| crystal | space group | functional | Δn(589 nm) | index of refraction at 589 nm | theoretical energy of the absorption threshold above the fundamental gap [eV] |
|---|---|---|---|---|---|
| WSi2As2P2 | R3m | an independent-particle absorption spectrum (r²SCAN+rVV10, shifted to HSE06's gap) | 0.341 | 3.97 | 0.13 |
| K6SrO4 | P-43m | an independent-particle absorption spectrum (r²SCAN, shifted to HSE06's gap) | 0.000 | 1.71 | 0.67 |